Simulation summary

When hexagonal LaPt2Al3 (P6/mmm) is calculated with PBE, the conventional cell volume is 113.0 Å³ and the number of formula units Z is 1.
When trigonal Ba2Zn2O2SeTe (P3m1) is calculated with r²SCAN, the conventional cell volume (8 atoms) is 195.6 Å³.
We ran r²SCAN on monoclinic Au2Ag8In (C2/m) and found that its conventional cell volume (22 atoms) is 389.4 Å³ and its volume per atom is 17.70 Å³.
We ran r2SCAN+rVV10 on hexagonal Pa3NbSb5 (P63/mcm) and found that its conventional cell volume is 445.7 Å³ and its number of atoms in the cell is 18.